Calculated properties

AgScTe2 [P-3m1] by r2SCAN+rVV10 => total magnetic moment per atom 0.00 μB/atom
GeS3 [P-3m1] by r2SCAN+rVV10 => total magnetic moment per atom 0.00 μB/atom
BeSe [P63/mmc] by r2SCAN+rVV10 => total magnetic moment per atom 0.00 μB/atom
Mn3HgTe4 [Pm] by rev-vdW-DF2+SOC (remark: not the ground state) => total magnetic moment per atom 1.85 μB/atom
Gd15MoO24 [R-3] by HSE06 => total magnetic moment per atom 0.00 μB/atom
AlTa3S6 [P6322] by HSE06 => total magnetic moment per atom 0.00 μB/atom
KCeP4O12 [P21] by r2SCAN+U => total magnetic moment per atom 0.06 μB/atom
Ti12GaAl3 [Pmmm] by r2SCAN => total magnetic moment per atom 0.00 μB/atom